Computed values

HSE06 gives Cs2HfO3 [Cmcm] a calculated smallest direct gap of 5.45 eV.
When MgGeP2 (sphalerite, F-43m) is measured, the band gap is 2.0 eV and the density is 2.92 g/cm³ (298 K, X-ray). HSE06 predicts that MgGeP2 [I-42d] has a calculated smallest direct gap of 2.11 eV, a mass density of 2.99 g/cm3 and a signed distance to the hull of all other phases (positive above) of 3 meV per atom.
HSE06+D3 gives AsGaSZn [R3m] a calculated smallest direct gap of 2.04 eV, a mass density of 4.85 g/cm3 and a signed distance to the hull of all other phases (positive above) of 42 meV per atom.
HSE06 predicts that Ba3Ir2O9 [P63/mmc] has a calculated smallest direct gap of 2.19 eV, a mass density of 7.61 g/cm3 and a signed distance to the hull of all other phases (positive above) of -16 meV per atom.
HSE06 gives Rb3Li2VF8 [P-3m1] a calculated smallest direct gap of 3.72 eV.
HSE06 predicts that LiNd2O6Ru [P21/c] (remark: 4f levels left out) has a calculated smallest direct gap of 2.55 eV.
HSE06 gives Br6Na2SnTl [R3] a calculated smallest direct gap of 0.77 eV and a calculated band gap in the presence of spin-orbit coupling of 0.58 eV.
HSE06 gives CuO4Se [Pnma] a calculated smallest direct gap of 4.00 eV.